{"compound": "Ti2Cu3", "space_group": "I4/mmm", "method": "r2SCAN meta-GGA", "remark": "other calculations of this phase find no net moment", "magnetic moment [μB/formula unit]": 1.35}